Simulation summary

1. Rb₂NaRhF₆ (space group Fm3̄m, No. 225), with the lattice vectors of K₂NaRhF₆: DFT (r2SCAN) avg. NN distance r_NN 2.193 Å, average distance from the Rb site to its 12 nearest neighbors 2.944 Å
2. RuO2 (space group P42/mnm), +2.25% uniaxial strain along [110], other dimensions held: DFT (PBEsol) avg. NN distance r_NN 1.952 Å, shortest Ru–neighbor distance in the first coordination shell 1.933 Å, longest Ru bond length in the first coordination shell 1.993 Å
3. TiSTe (space group P3m1), sheet, 3 layers: PBE+D3(BJ) avg. NN distance r_NN 2.523 Å, vertical distance between the top and bottom atoms 15.43 Å, avg. interlayer spacing 6.131 Å
4. antifluorite rubidium selenide (space group Fm3̄m, No. 225), (001) plane strained biaxially by +2.4%, remaining dimensions unchanged: DFT (r2SCAN) avg. NN distance r_NN 3.543 Å, shortest Rb–neighbor distance in the first coordination shell 3.543 Å, longest Rb bond length in the first coordination shell 3.543 Å
5. calcium acetylide-II (010) surface, t_film = 8.2 Å: DFT (r2SCAN) avg. NN distance r_NN 1.671 Å, vertical distance between the film's topmost and bottommost nuclei 6.996 Å, shortest interatomic distance 1.252 Å
6. Nb₂IrCu (space group Pmm2, No. 25), with the lattice vectors of Mo₂IrCu: DFT (r2SCAN) avg. NN distance r_NN 2.671 Å, average distance from the Nb site to its 12 nearest neighbors 2.727 Å
7. Na3LiS4 (space group P-6m2), (11-20) surface, 8.6 Å film: DFT (PBEsol) avg. NN distance r_NN 2.410 Å, vertical distance between the film's topmost and bottommost nuclei 6.857 Å, shortest interatomic distance 2.147 Å
8. NbMoN₂ (space group Imm2, No. 44), with the lattice vectors of WMoN₂: DFT (PBEsol) avg. NN distance r_NN 2.169 Å, average distance from the Nb site to its 6 nearest neighbors 2.174 Å
9. perovskite KTO, (001) plane strained biaxially by +2%, remaining dimensions unchanged: DFT (r2SCAN) avg. NN distance r_NN 2.185 Å, shortest O–neighbor distance in the first coordination shell 1.998 Å, longest O bond length in the first coordination shell 2.038 Å
10. TiMoCo₂Si₂ (010) surface (space group Pmc2₁, No. 26), t_film = 13.8 Å: DFT (PBEsol) avg. NN distance r_NN 2.344 Å, vertical distance between the film's topmost and bottommost nuclei 12.43 Å, shortest interatomic distance 2.232 Å
11. VW₂Si₆ (001) surface (space group Immm, No. 71), t_film = 19.0 Å: DFT (PBEsol) avg. NN distance r_NN 2.552 Å, vertical distance between the film's topmost and bottommost nuclei 17.32 Å, shortest interatomic distance 2.501 Å
12. zinc-blende ZnSe, (001) plane strained biaxially by +2%, remaining dimensions unchanged: DFT (PBEsol) avg. NN distance r_NN 2.470 Å, shortest Zn–neighbor distance in the first coordination shell 2.470 Å, longest Zn bond length in the first coordination shell 2.470 Å
13. cadmium sulphide (space group P6₃mc, No. 186), with the lattice vectors of CdSe: DFT (PBE) avg. NN distance r_NN 2.680 Å, average distance from the S site to its 4 nearest neighbors 2.684 Å
14. MgLa (space group Pm3̄m, No. 221), with the lattice vectors of MgY: DFT (PBEsol) avg. NN distance r_NN 3.255 Å, average distance from the La site to its 8 nearest neighbors 3.255 Å
15. ordered InSe₀.₅S₀.₅ (100) surface (space group Pmn2₁, No. 31), t_film = 4.0 Å: DFT (PBEsol) avg. NN distance r_NN 2.585 Å, vertical distance between the film's topmost and bottommost nuclei 3.232 Å, shortest interatomic distance 2.514 Å
16. ordered Sn₁.₅Ge₀.₅C (112̄0) surface (space group P3m1, No. 156), t_film = 7.6 Å: DFT (PBEsol) avg. NN distance r_NN 2.225 Å, vertical distance between the film's topmost and bottommost nuclei 7.188 Å, shortest interatomic distance 2.102 Å
17. C14 Laves phase Be₂Cr (101̄0) surface, t_film = 3.6 Å: DFT (PBE) (remark: doubtful) avg. NN distance r_NN 2.056 Å, vertical distance between the film's topmost and bottommost nuclei 2.358 Å, shortest interatomic distance 2.020 Å
18. MnFeNi₂ (100) surface (space group I4̄m2, No. 119), t_film = 7.0 Å: DFT (PBEsol) (remark: not the ground state) avg. NN distance r_NN 2.400 Å, vertical distance between the film's topmost and bottommost nuclei 5.795 Å, shortest interatomic distance 2.345 Å
19. In₂NAs (112̄0) surface (space group R3m, No. 160), t_film = 3.9 Å: DFT (PBEsol) avg. NN distance r_NN 2.200 Å, vertical distance between the film's topmost and bottommost nuclei 3.079 Å, shortest interatomic distance 2.067 Å
20. tantalum monoboride (001) surface (space group Cmcm, No. 63), t_film = 9.4 Å: DFT (PBEsol) avg. NN distance r_NN 2.072 Å, vertical distance between the film's topmost and bottommost nuclei 7.709 Å, shortest interatomic distance 1.792 Å
21. LaSe (space group Fm-3m), on the lattice of LaS: DFT (PBEsol) avg. NN distance r_NN 2.903 Å, average distance from the Se site to its 6 nearest neighbors 2.903 Å
22. AlC₂ (space group P6/mmm, No. 191), with the lattice vectors of AlB₂: DFT (r2SCAN) avg. NN distance r_NN 1.945 Å, average distance from the C site to its 3 nearest neighbors 1.729 Å
23. TiAu2Al (space group Fm-3m), on the lattice of TiCu2Al: DFT (PBEsol) avg. NN distance r_NN 2.581 Å, average distance from the Au site to its 8 nearest neighbors 2.581 Å
24. alpha-Bi2O3 (space group P21/c), (010) surface, 16.2 Å film: DFT (PBEsol) avg. NN distance r_NN 2.152 Å, vertical distance between the film's topmost and bottommost nuclei 15.37 Å, shortest interatomic distance 2.103 Å
25. Zr₂TiC₃ (001) surface (space group Immm, No. 71), t_film = 9.7 Å: DFT (PBE) avg. NN distance r_NN 2.183 Å, vertical distance between the film's topmost and bottommost nuclei 7.879 Å, shortest interatomic distance 2.118 Å
26. ε-dititanium nitride (001) surface, t_film = 6.0 Å: DFT (PBEsol) avg. NN distance r_NN 1.969 Å, vertical distance between the film's topmost and bottommost nuclei 4.483 Å, shortest interatomic distance 1.887 Å
27. AuCu3-type YIn₃, (001) plane strained biaxially by +1.5%, remaining dimensions unchanged: DFT (PBEsol) avg. NN distance r_NN 3.253 Å, shortest Y–neighbor distance in the first coordination shell 3.253 Å, longest Y bond length in the first coordination shell 3.277 Å
28. niobium monocarbide (space group Cmcm, No. 63), with the lattice vectors of NbB: DFT (PBEsol) avg. NN distance r_NN 2.099 Å, average distance from the C site to its 2 nearest neighbors 2.188 Å
29. ordered AlP₀.₅Sb₀.₅ (space group P3m1, No. 156), (0001) plane strained biaxially by -4.5%, remaining dimensions unchanged: DFT (PBEsol) avg. NN distance r_NN 2.390 Å, shortest Al–neighbor distance in the first coordination shell 2.333 Å, longest Al bond length in the first coordination shell 2.602 Å
30. AuAg (101̄0) surface (space group R3̄m, No. 166), t_film = 4.2 Å: DFT (PBE) avg. NN distance r_NN 2.848 Å, vertical distance between the film's topmost and bottommost nuclei 2.507 Å, shortest interatomic distance 2.837 Å
31. WSiC₂ (112̄0) surface (space group P3m1, No. 156), t_film = 4.6 Å: DFT (PBEsol) avg. NN distance r_NN 1.867 Å, vertical distance between the film's topmost and bottommost nuclei 3.249 Å, shortest interatomic distance 1.818 Å
32. β-vanadium(V) oxide (space group P2₁/m, No. 11), sheet, layer count 2: PBE+D3(BJ) avg. NN distance r_NN 1.698 Å, vertical distance between the top and bottom atoms 14.37 Å, avg. interlayer spacing 7.303 Å